Computed values

We ran HSE06 on monoclinic Al1 N6 Sc2 Y3(0 1 0) surface [C2/m, no. 12] (thickness t = 9.8 Å) and found that its calculated E_gap is 1.88 eV.
We ran HISS on tetragonal C2 La3 Si2 [I4/mmm, no. 139] and found that its calculated E_gap is 0.00 eV.
We ran evGW0 on tetragonal Ga2 Sn1 Te1 [I-42d, no. 122] and found that its calculated E_gap is 0.59 eV.
We ran HSE06 on monoclinic Bi2 Fe1 O6 Ti1 [P2₁/c, no. 14] and found that its calculated E_gap is 2.33 eV.
When tetragonal Ca4 Mn1 Se5 [I-4, no. 82] is calculated with r²SCAN+rVV10, the calculated E_gap is 2.72 eV.
We ran HSE06 on monoclinic N3 Tb1 W1 [P2₁/m, no. 11] (remark: 4f levels left out) and found that its calculated E_gap is 2.77 eV.
We ran HSE06 on monoclinic In2 Se3 [C2/m, no. 12] and found that its calculated E_gap is 0.91 eV. Measurements on In2 Se3 (phase not stated) find a band gap of 1.3 eV (indirect, bulk).
When trigonal Ag1 Cl6 Rb1 Ti1 [P312, no. 149] is calculated with r²SCAN+rVV10, the calculated E_gap is 1.36 eV.
When triclinic C₁₀H₁₂O₄ [P-1, no. 2] is calculated with HSE06, the calculated E_gap is 2.50 eV.
When monoclinic Br2 Ga1 I1 [C2/m, no. 12] is calculated with B3LYP, the calculated E_gap is 4.12 eV.
When tetragonal Ba1 K8 Se6 [I-42m, no. 121] is calculated with r²SCAN+rVV10, the calculated E_gap is 0.00 eV.
We ran r²SCAN+rVV10 on trigonal Cs1 Pd2 Te3 [P-3m1, no. 164] and found that its calculated E_gap is 0.52 eV.
When orthorhombic Al2 Gd1 Hg1 Mg3 Y2 [Amm2, no. 38] is calculated with r2SCAN, the calculated E_gap is 0.00 eV.
We ran HSE06 on triclinic Mg3 Mo1 N4 [P-1, no. 2] and found that its calculated E_gap is 2.05 eV.
We ran HSE06 on monoclinic C1 Si2 [C2/m, no. 12] and found that its calculated E_gap is 0.00 eV.
We ran PBEsol on orthorhombic BaSiO₃ (+2.4% (001) biaxial strain, out-of-plane dimension fixed) and found that its calculated E_gap is 4.51 eV.
When monoclinic Co3 Mg1 Nb2 Sb3 [Cc, no. 9] is calculated with HSE06, the calculated E_gap is 1.49 eV.
We ran LDA on trigonal Hg2 P2 Yb1 [P-3m1, no. 164] (remark: 4f levels left out) and found that its calculated E_gap is 0.00 eV.
When tetragonal Ge4 Mn1 Ni15 [P4/mmm, no. 123] is calculated with r2SCAN, the calculated E_gap is 0.00 eV.
When TiNb2O7 [Cm] is calculated with HSE06, the calculated E_gap is 2.79 eV.
When orthorhombic Bi1 O4 Ta1 [Pnc2, no. 30] is calculated with HSE06, the calculated E_gap is 4.49 eV. Experiment gives Bi1 O4 Ta1 (phase not stated) a band gap of 2.7 eV.
We ran HSE06 on orthorhombic Cs1 O4 Pd2 Rb1 [Amm2, no. 38] and found that its calculated E_gap is 0.33 eV.
When a random alloy of Zn0.375Mg0.625GeAs2 [I-42d] is calculated with HSE06, the calculated E_gap is 1.28 eV.
We ran RS-DDH on rhombohedral Ge2 H2 S3 [R-3, no. 148] (P = 1.5 GPa) and found that its calculated E_gap is 3.76 eV.
When monoclinic Cd2 Na3 O6 Rh1 [C2/m, no. 12] is calculated with r2SCAN, the calculated E_gap is 0.00 eV.
We ran HSE06+D3 on tetragonal Cd1 Sb2 Si1 [I-42d, no. 122] and found that its calculated E_gap is 1.22 eV.
We ran r²SCAN+rVV10 on Cs2KTlCl6 [Fm-3m] and found that its calculated E_gap is 2.94 eV.
When monoclinic Cr1 Mo1 O6 Sr2 [P2₁/c, no. 14] is calculated with HSE06, the calculated E_gap is 0.85 eV.
When tetragonal Al5 Ti3 [P4/mmm, no. 123] is calculated with r2SCAN, the calculated E_gap is 0.00 eV.
When tetragonal O2 Sr1 [I4/mmm, no. 139] is calculated with HSE06, the calculated E_gap is 4.68 eV.
We ran optB88-vdW on HfTaW4 [Cmmm] and found that its calculated E_gap is 0.00 eV.
We ran HSE06 on monoclinic Cl6 Ir1 Mn1 [C2, no. 5] and found that its calculated E_gap is 0.16 eV.